Simulation summary

## CaB2TiO6 (R-3c)
r²SCAN results
volume of the unit cell (hexagonal axes, Z = 6): 631.8 Å³

## TaGa (P21/m)
PBEsol results
volume of the unit cell (Z = 2): 63.85 Å³

## W3Rh5 (Amm2)
N12 results
volume of the unit cell: 228.8 Å³
number of formula units Z: 2
volume per atom: 14.30 Å³

## CsCr2OF5 (I41md)
PBE results
volume of the unit cell: 549.4 Å³
number of formula units Z: 4
volume per atom: 15.26 Å³

## SrPd2InSn (P4/nmm)
PBEsol results
volume of the unit cell (Z = 2): 227.8 Å³

## Y3Ni2Au (P4/mmm)
HSE06 results
volume of the unit cell (6 atoms): 123.4 Å³
volume per atom: 20.57 Å³

## MoPt3 (Pm-3m)
AM05 results
volume of the unit cell: 59.75 Å³
number of atoms in the cell: 4

## K2AgTiF6 (Fm-3m)
PBEsol results
remark: doubtful: the cells may be in different spin or electronic states, so their differences needn't come from the stated change
volume of the unit cell (Z = 4): 646.9 Å³

## MnCo4Al2Ga (Pmmm)
PET-OMat-S (machine-learned potential) results
volume of the unit cell: 93.60 Å³
number of atoms in the cell: 8
volume per atom: 11.70 Å³

## Mn2CoAuSb2 (P-4m2)
LDA results
volume of the unit cell: 106.3 Å³
number of formula units Z: 1

## Ca3MgTe4 (Pm-3m)
r²SCAN+rVV10 results
volume of the unit cell: 245.6 Å³
number of atoms in the cell: 8
volume per atom: 30.70 Å³

## CsSCN (Pnma)
r²SCAN+rVV10 results
volume of the unit cell (Z = 4): 407.0 Å³